At the DFT-LDA level, orthorhombic Co6PdFe [Pmm2, no. 25] (remark: doubtful: it includes the strain energy of another functional's geometry) shows a formation energy of 0.1 eV per atom.